Q: What does r²SCAN+rVV10 give for Rb2PdI2Br4 (space group I4/mmm) (remark: without LO-TO splitting)?
A: The highest Γ-point phonon frequency is 258 1/cm.

Task: estimate the r²SCAN+rVV10 result for LuMoN3 (space group Ama2).
Answer: harmonic average of the effective mass of holes over crystal directions 0.786 m₀

Q: What does r²SCAN+DMFT at 600 K with a fixed double counting give for VNiGe (space group Pnma) (double counting: fixed, bands: r2scan, kelvin: 600)?
A: The magnetic-ion PDOS normalized to the total DOS at the poorer DMFT gap edge (0 when the gap is absent or determined by a wide band) is 0.00 %.

Task: estimate the r²SCAN result for WNbV2C3 (space group R3m).
Answer: ΔE_f -0.4 eV per atom

Task: estimate the r²SCAN result for SrGa2(SeO3)4 (space group P-1).
Answer: ΔE_f -1.5 eV per atom

Q: What does r²SCAN give for Sc3Sn (space group Pm-3m)?
A: The V/N is 23 A^3/atom.

Q: What does r²SCAN+U shifted to the HSE06 gap give for MnNbF6 (space group P-1)?
A: The calculated blueshift of the absorption onset from the bandgap is 0.08 eV, the direct-transition absorption onset at α = 10 × 10⁴ cm⁻¹ is 5.01 eV, the direct absorption coefficient at 589 nm is 0.00 per μm and the photovoltaic efficiency limit of a 0.5 μm film from direct optical transitions is 2.8 %.

Q: What does GGA-PBEsol give for L12 MnPt3 (space group Pm-3m) (spins up-up-down-down) (remark: doubtful)?
A: The E − E(FM start) is 11.00 meV per Mn atom.

Q: What does r²SCAN+rVV10 give for NaAt (space group Fm-3m)?
A: The V/N is 36 A^3/atom.

Q: What does r²SCAN give for Ca3Pd4 (space group R-3)?
A: The bulk modulus B_0 is 58 GPa.

Task: estimate the r²SCAN+rVV10 result for a-Ge8Sb8Te84 (at.%) (remark: a learned potential made the glass).
Answer: ρ 5.67 g/cm^3

Task: estimate the PET-OMat-S (machine-learned potential) result for As6WO12 (space group R-3).
Answer: bulk modulus B_0 4 GPa